Simulation summary

When RbAgHgSe2 (C2/m, monoclinic) is calculated with DFT-r2SCAN, the conventional cell volume is 611.0 Å³ and the number of formula units Z is 4.

When NbCo2Ga (Fm-3m, cubic) is calculated with SCAN, the conventional cell volume (Z = 4) is 207.0 Å³.

We ran vdW-DF-C09 on PtNb2Te6 (C2/m, monoclinic) and found that its conventional cell volume is 480.3 Å³, its number of atoms in the cell is 18 and its volume per atom is 26.68 Å³.

We ran DFT-r2SCAN on AgZr6Al (P4/mmm, tetragonal) and found that its conventional cell volume (Z = 1) is 168.9 Å³.

We ran DFT-r2SCAN on CaGe6N8 (Imm2, orthorhombic) and found that its conventional cell volume is 408.9 Å³, its number of formula units Z is 2 and its volume per atom is 13.63 Å³.

We ran DFT-r2SCAN on Gd3AuO6 (P-1) and found that its conventional cell volume is 140.9 Å³, its number of atoms in the cell is 10 and its volume per atom is 14.09 Å³.

When NaCu3O2 (R-3m, rhombohedral) is calculated with r2SCAN+U, the conventional cell volume (hexagonal axes, 18 atoms) is 260.3 Å³ and the volume per atom is 14.46 Å³.

When Ba3Ca (Pm-3m, cubic) is calculated with BEEF-vdW, the conventional cell volume is 234.1 Å³, the number of atoms in the cell is 4 and the volume per atom is 58.54 Å³.

When W2CrO9 (P4/mmm) is calculated with DFT-PBEsol, the conventional cell volume is 157.9 Å³ and the number of formula units Z is 1.

When LiScCo2Pd2Sn2 (P4mm, tetragonal) is calculated with DFT-r2SCAN, the conventional cell volume (Z = 1) is 123.8 Å³.

We ran DFT-PBEsol on Sc5Co4Pb (P4/mmm, tetragonal) and found that its conventional cell volume (Z = 1) is 164.5 Å³.

We ran DFT-r2SCAN on W4V2CN5 (P3m1, trigonal) and found that its conventional cell volume (12 atoms) is 115.8 Å³ and its volume per atom is 9.653 Å³.

When N3S4Cl (P21/m, monoclinic) is calculated with r2SCAN+D4, the conventional cell volume (16 atoms) is 347.7 Å³.

When CdGeS2 (P4/mmm, tetragonal) is calculated with DFT-PBEsol, the conventional cell volume is 77.58 Å³, the number of formula units Z is 1 and the volume per atom is 19.39 Å³.

When Ni2Ge3O8 (C2/m) is calculated with r2SCAN+U, the conventional cell volume is 265.7 Å³ and the number of atoms in the cell is 26.

When Li2Ga2TeSe3 (Fmm2, orthorhombic) is calculated with DFT-PBEsol, the conventional cell volume is 780.4 Å³ and the number of formula units Z is 4.

When CaCdPb (P-62m, hexagonal) is calculated with MACE-MPA-0 (machine-learned potential), the conventional cell volume is 254.7 Å³ and the number of formula units Z is 3.

We ran DFT-PBEsol on CaLaAgSe3 (P21/m, monoclinic) and found that its conventional cell volume (Z = 2) is 301.6 Å³.

We ran DFT-PBEsol on Cd5SeTe4 (I4/mmm, tetragonal) and found that its conventional cell volume is 522.2 Å³ and its number of formula units Z is 2.

When Ni4Sn3Sb (Cm, monoclinic) is calculated with SevenNet-0 (machine-learned potential), the conventional cell volume is 278.1 Å³ and the number of formula units Z is 2.

When defect chalcopyrite ZnGa2S4 (I-4) is calculated with DFT-r2SCAN, the conventional cell volume is 293.4 Å³ and the number of formula units Z is 2.

We ran DFT-PBEsol on orthorhombic lanthanum gallium oxide (Pnma, orthorhombic) and found that its conventional cell volume is 234.8 Å³ and its number of formula units Z is 4.

When Ni(NH3)2Cl2 (Cm) is calculated with HSE06+D3, the conventional cell volume (22 atoms) is 237.6 Å³.

We ran DFT (LDA) on PtCu2 (C2/m) and found that its conventional cell volume (12 atoms) is 147.6 Å³.

We ran r2SCAN+rVV10 on TaAsO4 (C2/m, monoclinic) and found that its conventional cell volume (Z = 4) is 333.1 Å³.

We ran AM05 on FrGaO2 (I-42d, tetragonal) and found that its conventional cell volume (Z = 4) is 293.7 Å³ and its volume per atom is 18.36 Å³.

When ZrNb6C2N5 (Imm2) is calculated with DFT-PBEsol, the conventional cell volume (Z = 2) is 304.2 Å³ and the volume per atom is 10.87 Å³.

When strontium hafnium oxide (Cmcm, orthorhombic) is calculated with DFT-PBE, the conventional cell volume (20 atoms) is 276.0 Å³.

When Cd3HgSe4 (Pmc21, orthorhombic) is calculated with Stillinger-Weber (force field), the conventional cell volume is 444.8 Å³ and the number of atoms in the cell is 16.

When Na2BiInTe4 (P2/m, monoclinic) is calculated with r2SCAN+rVV10+SOC, the conventional cell volume (8 atoms) is 249.0 Å³.

We ran DFT-r2SCAN on Rb2Na5O2Cl3 (I4/mmm, tetragonal) and found that its conventional cell volume is 528.5 Å³ and its number of atoms in the cell is 24.

When Ca2YNpN4 (P2/m, monoclinic) is calculated with DFT-r2SCAN, the conventional cell volume is 118.6 Å³, the number of formula units Z is 1 and the volume per atom is 14.82 Å³.